| compound | symmetry | method | vibrational free energy at 50 K [meV per atom] | vibrational free energy at 100 K [meV per atom] | vibrational free energy at 200 K [meV per atom] | vibrational free energy at 298 K [meV per atom] | vibrational free energy at 600 K [meV per atom] | vibrational free energy at 1000 K [meV per atom] |
|---|---|---|---|---|---|---|---|---|
| ZnS2O6·6H2O | P-1 | r2SCAN+rVV10 | 184 | 183 | 174 | 161 | 94 | -37 |